[r2SCAN] intermetallic BaMgGa3 (No. 63): mean imaginary dielectric constant ε₂ due to interband transitions at wavelengths of 800 to 2500 nm = 25
[HSE06] K2CrTe3O12 (No. 12): computed lowest direct bandgap = 2.51 eV, computed E_g^SOC = 2.32 eV